Simulation summary

At the r2SCAN level, Ir2Co6B (P42/m, No. 84) shows a unit-cell volume (36 atoms) of 407.9 Å³.
According to PBEsol, K6H4IBr (C2/m, No. 12) has a unit-cell volume (Z = 2) of 667.2 Å³.
According to PET-OMAD-S (machine-learned potential), Tl2Pd3SeS (R3m, No. 160) has a unit-cell volume (hexagonal axes, 21 atoms) of 415.5 Å³.
At the PET-OMATPES (a learned potential that was trained on r²SCAN), at its own relaxed structure and not DFT's level, Sc5Si3 (P63/mcm, No. 193) shows a unit-cell volume (Z = 2) of 315.4 Å³ and a volume per atom of 19.71 Å³.
At the HSE06 level, AlInAg2Se2S2 (C2, No. 5) shows a unit-cell volume of 395.2 Å³ and a number of atoms in the cell of 16.
At the PBEsol level, Pd5Bi (Cmme) shows a unit-cell volume (24 atoms) of 383.6 Å³.
At the GFN1-xTB (tight binding) level, GeSi7C8 (P-4m2) shows a unit-cell volume (16 atoms) of 182.2 Å³ and a volume per atom of 11.39 Å³.
According to PBEsol, LaBS3 (C2/m) has a unit-cell volume of 375.0 Å³ and a number of formula units Z of 4.
According to MACE-MPA-0 (machine-learned potential), AlGaNP (Pmm2, No. 25) has a unit-cell volume of 61.38 Å³ and a number of formula units Z of 1.
According to r2SCAN, CuAg4 (Cmcm, No. 63) has a unit-cell volume (20 atoms) of 323.6 Å³ and a volume per atom of 16.18 Å³.
At the SevenNet-0 (machine-learned potential) level, Cd2SeSO8 (Amm2, No. 38) shows a unit-cell volume of 349.4 Å³, a number of formula units Z of 2 and a volume per atom of 14.56 Å³.
At the PBE level, MgSrLi2P2O8 (P-3, No. 147) shows a unit-cell volume (14 atoms) of 154.0 Å³ and a volume per atom of 11.00 Å³.
At the BEEF-vdW level, InPd (Pm-3m, No. 221) shows a unit-cell volume of 37.10 Å³ and a number of formula units Z of 1.
According to r²SCAN+U, Na5Li4Ti5O14 (P1) has a unit-cell volume (Z = 1) of 283.4 Å³.
At the r²SCAN+rVV10 level, InHgBr (P4/nmm, No. 129) shows a unit-cell volume (6 atoms) of 183.2 Å³.
According to PBEsol, SnInCu2Sb2 (R3m, No. 160) has a unit-cell volume (hexagonal axes) of 395.4 Å³, a number of atoms in the cell of 18 and a volume per atom of 21.97 Å³.
According to r2SCAN, InAsS4 (I-4, No. 82) has a unit-cell volume of 317.0 Å³ and a number of formula units Z of 2.
According to PET-OMat-S (machine-learned potential), In4P3As (Cm, No. 8) has a unit-cell volume (16 atoms) of 435.4 Å³.
At the LDA level, Pb2TeS (P4/mmm, No. 123) shows a unit-cell volume of 115.5 Å³, a number of atoms in the cell of 4 and a volume per atom of 28.89 Å³.
At the r2SCAN level, SnGeSe2 (P4/mmm, No. 123) shows a unit-cell volume of 99.04 Å³ and a number of atoms in the cell of 4.
At the r²SCAN+rVV10 level, KZrTe2 (R3m) shows a unit-cell volume (hexagonal axes) of 372.2 Å³ and a number of atoms in the cell of 12.
At the r²SCAN+rVV10 level, Bi4U3 (I-43d, No. 220) shows a unit-cell volume of 848.7 Å³ and a number of formula units Z of 4.
According to MACE-MPA-0 (machine-learned potential), B19 TiAu (Pmma) has a unit-cell volume (4 atoms) of 68.05 Å³.
At the r²SCAN+rVV10 level, AlAuZn2S4 (I-42m, No. 121) shows a unit-cell volume of 319.2 Å³ and a number of formula units Z of 2.